formula; symmetry; theory; remark; result
trigonal InGa2Sb2; P-3m1; OFR2; -; volume of the conventional unit cell (5 atoms) 132.5 Å³
orthorhombic PdRhScY; Imm2; r2SCAN; -; "volume of the conventional unit cell 151.6 Å³; number of atoms in the cell 8"
cubic Zn20Fe2Zr; Fd-3m; r2SCAN; -; "volume of the conventional unit cell 2586 Å³; number of atoms in the cell 184"
ScCu4Ga; F-43m; r2SCAN; -; "volume of the conventional unit cell 325.7 Å³; number of atoms in the cell 24"
hexagonal Sn2Cu2Pt; P-6m2; rVV10; -; "volume of the conventional unit cell 97.78 Å³; number of atoms in the cell 5"
SrCa4La; P4/mmm; r2SCAN; -; "volume of the conventional unit cell 268.3 Å³; number of formula units Z 1"
monoclinic Bi4Te4SeS; P2/m; r2SCAN+D3(BJ); -; "volume of the conventional unit cell 324.0 Å³; number of formula units Z 1; volume per atom 32.40 Å³"
tetragonal PdCo2Fe5; I-4m2; PBEsol; doubtful: the cells may differ in a second way, such as a distortion that only some of them made, so their differences needn't come from the stated change; "volume of the conventional unit cell 185.2 Å³; number of formula units Z 2"
orthorhombic FeOCl; Pmn2_1; r2SCAN+U; -; volume of the conventional unit cell (Z = 2) 116.0 Å³
orthorhombic NaSCN; Pnma; r2SCAN; -; volume of the conventional unit cell (Z = 4) 301.1 Å³
orthorhombic Sc5Si6; Cmmm; r2SCAN; -; "volume of the conventional unit cell 390.7 Å³; number of atoms in the cell 22"
tetragonal In2Ni4Rh2BC; I4/mmm; r2SCAN; -; "volume of the conventional unit cell 246.4 Å³; number of formula units Z 2"
cubic TiZr3C; Pm-3m; WC; -; "volume of the conventional unit cell 92.87 Å³; number of formula units Z 1"
Ru3Si2B2; Cmmm; HSE06; -; "volume of the conventional unit cell 150.0 Å³; number of formula units Z 2"
monoclinic GePbSi2C3Sn; Cm; PBEsol; -; volume of the conventional unit cell (Z = 2) 251.5 Å³
cubic GaIn31N32; Pm-3m; r2SCANh; -; "volume of the conventional unit cell 792.3 Å³; number of formula units Z 1"
BiSbTe3; R3m; SevenNet-0+D3(BJ) (machine-learned potential); -; volume of the conventional unit cell (hexagonal axes, 15 atoms) 486.6 Å³
In3Sn2; C2/m; PET-OMAD-S (machine-learned potential); doubtful: it relaxed to a cell whose proportions differ from the given one's by over 8%; volume of the conventional unit cell (Z = 2) 259.5 Å³
hexagonal BiIrZr6Sb; P-6; r2SCAN; -; "volume of the conventional unit cell 200.3 Å³; number of formula units Z 1; volume per atom 22.25 Å³"
monoclinic MoSnSe4; P2_1/m; LDA; -; volume of the conventional unit cell (Z = 2) 265.3 Å³
rhombohedral AlCuO2; R-3m; PBE; -; volume of the conventional unit cell (hexagonal axes, 12 atoms) 116.2 Å³
monoclinic AuSbTe; C2/c; r2SCAN+rVV10; -; "volume of the conventional unit cell 657.1 Å³; number of formula units Z 8"
rhombohedral AuMg3Ca2; R-3m; PBEsol; -; volume of the conventional unit cell (hexagonal axes, 18 atoms) 440.4 Å³
trigonal Pt4S3SeTe4; P3m1; r2SCAN+rVV10; -; "volume of the conventional unit cell 267.3 Å³; number of formula units Z 1; volume per atom 22.27 Å³"